{"formula": "monoclinic In2GeI8", "sg": "C2/m", "case": "indium-site zinc (ZnIn)", "xc": "r²SCAN+rVV10, against HSE06's band edges", "depth of the deepest CTL from the closest band edge [eV]": 0.82, "acceptor transition level of the dopant relative to the valence-band maximum [eV]": 0.82}
{"formula": "monoclinic Ag2CdGeTe3Se", "sg": "Cm", "case": "interstitial hydrogen atom (H_i)", "xc": "r²SCAN+rVV10, against HSE06's band edges", "depth of the deepest CTL from the closest band edge [eV]": 0.06, "donor ionisation energy (EC − ED) [eV]": 0.06, "EA − EV [eV]": 0.57, "formation energy of interstitial H⁺ with the Fermi level at the valence band maximum [eV]": 1.17}
{"formula": "Pb8Zr5Ti3O24", "sg": "Pm", "case": "Cu on Zr's site", "xc": "r²SCAN, against HSE06's band edges", "depth of the deepest CTL from the closest band edge [eV]": 1.26, "photon energy ħω_max at the maximum of the defect emission band [eV]": 0.81, "classical carrier capture barrier ΔEb [eV]": 0.11}